Within HSE06 + spin-orbit coupling, electrons in zinc-blende ZnSe (space group F-43m) is found to have an absolute Seebeck coefficient S(T = 300 K) at doping level N = 1e+18 cm⁻³ of -240 μV K⁻¹, an absolute Seebeck coefficient S(T = 300 K) at doping level N = 1e+19 cm⁻³ of -85 μV K⁻¹ and an absolute Seebeck coefficient S(T = 300 K) at doping level N = 1e+20 cm⁻³ of -22 μV K⁻¹.
Within HSE06 + spin-orbit coupling, negative charge carriers (e⁻) in Cu<sub>4</sub>Mo<sub>5</sub>O<sub>17</sub> (space group P-1, No. 2) (remark: The electrons are so heavy that they may hop rather than move in bands, which the calculation assumes) is found to have an absolute Seebeck coefficient S(T = 300 K) at doping level N = 1e+18 cm⁻³ of -669 μV K⁻¹, an absolute Seebeck coefficient S(T = 300 K) at doping level N = 1e+19 cm⁻³ of -470 μV K⁻¹, an absolute Seebeck coefficient S(T = 300 K) at doping level N = 1e+20 cm⁻³ of -273 μV K⁻¹ and an absolute Seebeck coefficient S(T = 300 K) at doping level N = 1e+21 cm⁻³ of -82 μV K⁻¹.
Within HSE06 + spin-orbit coupling, negative charge carriers (e⁻) in C<sub>8</sub>H<sub>5</sub>N<sub>4</sub>NaO<sub>4</sub> (space group P-1, No. 2) (remark: The electrons are so heavy that they may hop rather than move in bands, which the calculation assumes) is found to have an absolute Seebeck coefficient S(T = 300 K) at doping level N = 1e+18 cm⁻³ of -666 μV K⁻¹, an absolute Seebeck coefficient S(T = 300 K) at doping level N = 1e+19 cm⁻³ of -468 μV K⁻¹, an absolute Seebeck coefficient S(T = 300 K) at doping level N = 1e+20 cm⁻³ of -272 μV K⁻¹ and an absolute Seebeck coefficient S(T = 300 K) at doping level N = 1e+21 cm⁻³ of -90 μV K⁻¹.
Holes in ZnAu2O4 (space group I41/a) was studied in HSE06 + spin-orbit coupling, where its absolute Seebeck coefficient S(T = 300 K) at doping level N = 1e+18 cm⁻³ equals 693 μV K⁻¹, its absolute Seebeck coefficient S(T = 300 K) at doping level N = 1e+19 cm⁻³ equals 496 μV K⁻¹, its absolute Seebeck coefficient S(T = 300 K) at doping level N = 1e+20 cm⁻³ equals 305 μV K⁻¹ and its absolute Seebeck coefficient S(T = 300 K) at doping level N = 1e+21 cm⁻³ equals 124 μV K⁻¹.
Negative charge carriers (e⁻) in ordered Mg<sub>0.75</sub>Cd<sub>0.25</sub>S (space group P-43m, No. 215) was studied in r2SCAN + spin-orbit coupling, where its absolute Seebeck coefficient S(T = 300 K) at doping level N = 1e+18 cm⁻³ equals -321 μV K⁻¹, its absolute Seebeck coefficient S(T = 300 K) at doping level N = 1e+19 cm⁻³ equals -142 μV K⁻¹ and its absolute Seebeck coefficient S(T = 300 K) at doping level N = 1e+20 cm⁻³ equals -38 μV K⁻¹.
Negative charge carriers (e⁻) in alpha-Zn<sub>3</sub>(BO<sub>3</sub>)(PO<sub>4</sub>) was studied in r2SCAN + spin-orbit coupling, where its absolute Seebeck coefficient S(T = 300 K) at doping level N = 1e+18 cm⁻³ equals -389 μV K⁻¹, its absolute Seebeck coefficient S(T = 300 K) at doping level N = 1e+19 cm⁻³ equals -200 μV K⁻¹ and its absolute Seebeck coefficient S(T = 300 K) at doping level N = 1e+20 cm⁻³ equals -62 μV K⁻¹.
Within r2SCAN + spin-orbit coupling, holes in Cs3PdH5 (space group P4/mbm) is found to have an absolute Seebeck coefficient S(T = 300 K) at doping level N = 1e+18 cm⁻³ of 461 μV K⁻¹, an absolute Seebeck coefficient S(T = 300 K) at doping level N = 1e+19 cm⁻³ of 267 μV K⁻¹, an absolute Seebeck coefficient S(T = 300 K) at doping level N = 1e+20 cm⁻³ of 103 μV K⁻¹ and an absolute Seebeck coefficient S(T = 300 K) at doping level N = 1e+21 cm⁻³ of 30 μV K⁻¹.
Within r2SCAN + spin-orbit coupling, electrons in MgMoN2 (space group P63/mmc) (remark: The undoped crystal's own electrons and holes change the coefficient by 10 μV/K or more up to 10¹⁹ per cm³ at 900 K, and the second set's often at heavier doping and lower temperature too. Those values hang on the gap, and on giving electrons and holes the same relaxation time. r2SCAN usually makes a gap too narrow. HSE06 gives these bands a gap of 1.24 eV) is found to have an absolute Seebeck coefficient S(T = 300 K) at doping level N = 1e+18 cm⁻³ of -612 μV K⁻¹, an absolute Seebeck coefficient S(T = 300 K) at doping level N = 1e+19 cm⁻³ of -414 μV K⁻¹, an absolute Seebeck coefficient S(T = 300 K) at doping level N = 1e+20 cm⁻³ of -216 μV K⁻¹ and an absolute Seebeck coefficient S(T = 300 K) at doping level N = 1e+21 cm⁻³ of -47 μV K⁻¹.
Negative charge carriers (e⁻) in BaCuAs (space group P6<sub>3</sub>/mmc, No. 194) was studied in HSE06 + spin-orbit coupling, where its absolute Seebeck coefficient S(T = 300 K) at doping level N = 1e+18 cm⁻³ equals -102 μV K⁻¹, its absolute Seebeck coefficient S(T = 300 K) at doping level N = 1e+19 cm⁻³ equals -262 μV K⁻¹, its absolute Seebeck coefficient S(T = 300 K) at doping level N = 1e+20 cm⁻³ equals -108 μV K⁻¹ and its absolute Seebeck coefficient S(T = 300 K) at doping level N = 1e+21 cm⁻³ equals -31 μV K⁻¹.
Hole carriers in ordered Mg<sub>0.25</sub>Cd<sub>0.75</sub>S (space group P-43m, No. 215) was studied in r2SCAN + spin-orbit coupling, where its absolute Seebeck coefficient S(T = 300 K) at doping level N = 1e+18 cm⁻³ equals 629 μV K⁻¹, its absolute Seebeck coefficient S(T = 300 K) at doping level N = 1e+19 cm⁻³ equals 432 μV K⁻¹, its absolute Seebeck coefficient S(T = 300 K) at doping level N = 1e+20 cm⁻³ equals 243 μV K⁻¹ and its absolute Seebeck coefficient S(T = 300 K) at doping level N = 1e+21 cm⁻³ equals 88 μV K⁻¹.
Hole carriers in PbSO<sub>4</sub> (space group Pnma, No. 62) was studied in HSE06 + spin-orbit coupling, where its absolute Seebeck coefficient S(T = 300 K) at doping level N = 1e+18 cm⁻³ equals 585 μV K⁻¹, its absolute Seebeck coefficient S(T = 300 K) at doping level N = 1e+19 cm⁻³ equals 388 μV K⁻¹, its absolute Seebeck coefficient S(T = 300 K) at doping level N = 1e+20 cm⁻³ equals 204 μV K⁻¹ and its absolute Seebeck coefficient S(T = 300 K) at doping level N = 1e+21 cm⁻³ equals 93 μV K⁻¹.
Negative charge carriers (e⁻) in SrSbSe<sub>2</sub>F (space group P4/nmm, No. 129) was studied in HSE06 + spin-orbit coupling, where its absolute Seebeck coefficient S(T = 300 K) at doping level N = 1e+19 cm⁻³ equals -130 μV K⁻¹, its absolute Seebeck coefficient S(T = 300 K) at doping level N = 1e+20 cm⁻³ equals -46 μV K⁻¹ and its absolute Seebeck coefficient S(T = 300 K) at doping level N = 1e+21 cm⁻³ equals -44 μV K⁻¹.
Hole carriers in akimotoite (MgSiO<sub>3</sub>) (space group R-3, No. 148) was studied in HSE06 + spin-orbit coupling, where its absolute Seebeck coefficient S(T = 300 K) at doping level N = 1e+18 cm⁻³ equals 778 μV K⁻¹, its absolute Seebeck coefficient S(T = 300 K) at doping level N = 1e+19 cm⁻³ equals 580 μV K⁻¹, its absolute Seebeck coefficient S(T = 300 K) at doping level N = 1e+20 cm⁻³ equals 383 μV K⁻¹ and its absolute Seebeck coefficient S(T = 300 K) at doping level N = 1e+21 cm⁻³ equals 199 μV K⁻¹.
Hole carriers in wurtzite InP was studied in HSE06 + spin-orbit coupling, where its absolute Seebeck coefficient S(T = 300 K) at doping level N = 1e+18 cm⁻³ equals 470 μV K⁻¹, its absolute Seebeck coefficient S(T = 300 K) at doping level N = 1e+19 cm⁻³ equals 283 μV K⁻¹, its absolute Seebeck coefficient S(T = 300 K) at doping level N = 1e+20 cm⁻³ equals 127 μV K⁻¹ and its absolute Seebeck coefficient S(T = 300 K) at doping level N = 1e+21 cm⁻³ equals 42 μV K⁻¹.
Negative charge carriers (e⁻) in SrCuScSe<sub>2</sub>S (space group Cmcm, No. 63) was studied in HSE06 + spin-orbit coupling, where its absolute Seebeck coefficient S(T = 300 K) at doping level N = 1e+18 cm⁻³ equals -428 μV K⁻¹, its absolute Seebeck coefficient S(T = 300 K) at doping level N = 1e+19 cm⁻³ equals -236 μV K⁻¹, its absolute Seebeck coefficient S(T = 300 K) at doping level N = 1e+20 cm⁻³ equals -83 μV K⁻¹ and its absolute Seebeck coefficient S(T = 300 K) at doping level N = 1e+21 cm⁻³ equals -25 μV K⁻¹.
Within HSE06 + spin-orbit coupling, holes in SrP2 (space group P21/c) is found to have an absolute Seebeck coefficient S(T = 300 K) at doping level N = 1e+18 cm⁻³ of 528 μV K⁻¹, an absolute Seebeck coefficient S(T = 300 K) at doping level N = 1e+19 cm⁻³ of 330 μV K⁻¹, an absolute Seebeck coefficient S(T = 300 K) at doping level N = 1e+20 cm⁻³ of 142 μV K⁻¹ and an absolute Seebeck coefficient S(T = 300 K) at doping level N = 1e+21 cm⁻³ of 41 μV K⁻¹.
Hole carriers in ordered GeTe<sub>0.8</sub>S<sub>0.2</sub> (space group Imm2, No. 44) was studied in HSE06 + spin-orbit coupling, where its absolute Seebeck coefficient S(T = 300 K) at doping level N = 1e+18 cm⁻³ equals 337 μV K⁻¹, its absolute Seebeck coefficient S(T = 300 K) at doping level N = 1e+19 cm⁻³ equals 176 μV K⁻¹, its absolute Seebeck coefficient S(T = 300 K) at doping level N = 1e+20 cm⁻³ equals 76 μV K⁻¹ and its absolute Seebeck coefficient S(T = 300 K) at doping level N = 1e+21 cm⁻³ equals 34 μV K⁻¹.
Within HSE06 + spin-orbit coupling, hole carriers in CdInSbTe (space group R3m, No. 160) is found to have an absolute Seebeck coefficient S(T = 300 K) at doping level N = 1e+18 cm⁻³ of 327 μV K⁻¹, an absolute Seebeck coefficient S(T = 300 K) at doping level N = 1e+19 cm⁻³ of 166 μV K⁻¹ and an absolute Seebeck coefficient S(T = 300 K) at doping level N = 1e+20 cm⁻³ of 79 μV K⁻¹.
Within HSE06 + spin-orbit coupling, negative charge carriers (e⁻) in BaMo<sub>4</sub>O<sub>8</sub>(PO<sub>4</sub>)<sub>2</sub> (space group I-42m, No. 121) (remark: The electrons are so heavy that they may hop rather than move in bands, which the calculation assumes) is found to have an absolute Seebeck coefficient S(T = 300 K) at doping level N = 1e+18 cm⁻³ of -799 μV K⁻¹, an absolute Seebeck coefficient S(T = 300 K) at doping level N = 1e+19 cm⁻³ of -601 μV K⁻¹, an absolute Seebeck coefficient S(T = 300 K) at doping level N = 1e+20 cm⁻³ of -402 μV K⁻¹ and an absolute Seebeck coefficient S(T = 300 K) at doping level N = 1e+21 cm⁻³ of -199 μV K⁻¹.
Within HSE06 + spin-orbit coupling, negative charge carriers (e⁻) in ordered Hf<sub>0.5</sub>Ti<sub>0.5</sub>O<sub>2</sub> (space group P2<sub>1</sub>2<sub>1</sub>2, No. 18) is found to have an absolute Seebeck coefficient S(T = 300 K) at doping level N = 1e+18 cm⁻³ of -734 μV K⁻¹, an absolute Seebeck coefficient S(T = 300 K) at doping level N = 1e+19 cm⁻³ of -536 μV K⁻¹, an absolute Seebeck coefficient S(T = 300 K) at doping level N = 1e+20 cm⁻³ of -340 μV K⁻¹ and an absolute Seebeck coefficient S(T = 300 K) at doping level N = 1e+21 cm⁻³ of -160 μV K⁻¹.
Holes in Ag2GeF6 (space group P21/c) was studied in r2SCAN + spin-orbit coupling (remark: The holes are so heavy that they may hop rather than move in bands, which the calculation assumes), where its absolute Seebeck coefficient S(T = 300 K) at doping level N = 1e+18 cm⁻³ equals 820 μV K⁻¹, its absolute Seebeck coefficient S(T = 300 K) at doping level N = 1e+19 cm⁻³ equals 621 μV K⁻¹, its absolute Seebeck coefficient S(T = 300 K) at doping level N = 1e+20 cm⁻³ equals 423 μV K⁻¹ and its absolute Seebeck coefficient S(T = 300 K) at doping level N = 1e+21 cm⁻³ equals 226 μV K⁻¹.
Within HSE06 + spin-orbit coupling, hole carriers in CdGa<sub>4</sub>As<sub>4</sub>Se (space group R3m, No. 160) is found to have an absolute Seebeck coefficient S(T = 300 K) at doping level N = 1e+18 cm⁻³ of 373 μV K⁻¹, an absolute Seebeck coefficient S(T = 300 K) at doping level N = 1e+19 cm⁻³ of 196 μV K⁻¹, an absolute Seebeck coefficient S(T = 300 K) at doping level N = 1e+20 cm⁻³ of 84 μV K⁻¹ and an absolute Seebeck coefficient S(T = 300 K) at doping level N = 1e+21 cm⁻³ of 38 μV K⁻¹.